First-principles data

Calculations on Ra₂MgMoO₆ [Fm3̄m] with r2SCAN yield a mean onsite force constant of the radium atoms of 132 N/m, a mean onsite force constant of the magnesium atoms of 106 N/m, a mean onsite force constant of the molybdenum atoms of 547 N/m and a mean onsite force constant of the oxygen atoms of 171 N/m.

With vdW-DF2, we obtain for VZn₂Ga [P4/mmm] a mean density of states in a window of roughly ±0.2 eV centred on E_F of 0.382 states/eV per atom, a mean Fermi velocity ⟨v_F⟩ of 3.941 10⁵ m/s, a G_Hill of 55.01 GPa, an aggregate Young's modulus Y (VRH) of 137.2 GPa, a single-crystal elastic constant C11 of 161.2 GPa and a single-crystal elastic constant C12 of 60.61 GPa.

With r2SCAN, we obtain for Y₂SnC [R3̄m] a formation energy of -0.66 eV/atom.

Calculations on TcBr₃ [Pmmn] with r²SCAN+rVV10 yield an average phonon frequency of the Tc atoms of 191 cm-1 and an average phonon frequency of the Br atoms of 127 cm-1.

With r2SCAN, we obtain for Y₂Ru₂Ge [C2/c] a mean net atomic charge of Y from Bader analysis of 1.60 e, a mean net atomic charge of Ru from Bader analysis of -1.32 e and a mean net atomic charge of Ge from Bader analysis of -0.57 e.

With r2SCAN, we obtain for VCr₄Mn₅ [P4/mmm] a C11 of 153 GPa, a C12 of 57.2 GPa, a C13 of 47.9 GPa, a C33 of 189 GPa, a C44 of 87.4 GPa and a C66 of 89.2 GPa.

With r2SCAN, we obtain for Ti2GeSi [P21/m] (at 300 K) a 100 × F_cubic/F_harmonic at classical thermal displacements of 13, a four-phonon percentage of the total scattering rate of heat-carrying phonons of 3 and a coherences' conductivity κ_C as a percentage of total lattice thermal conductivity of 1.

With r²SCAN+rVV10, we obtain for ordered Sr₀.₅Ca₀.₅Se₀.₅S₀.₅ [R3m] (T/K = 300) a lattice thermal conductivity κ_L in the a direction of 7.5 W m⁻¹ K⁻¹, a b-direction phonon thermal conductivity k_ph of 7.5 W m⁻¹ K⁻¹ and a phonon thermal conductivity parallel to c of 7.0 W m⁻¹ K⁻¹.